Calculations on AmReH9 (P63/mmc) with r²SCAN yield an ab-plane effective electron mass of 1.0 m0 and an electron effective mass along [001] of 0.53 m0.
Calculations on orthorhombic NaH3S (Pmc21) with r²SCAN+rVV10 yield an electron m* (∥ a) of 0.40 m0, an electron effective mass along [001] of 0.50 m0 and a me* along b of 44 m0.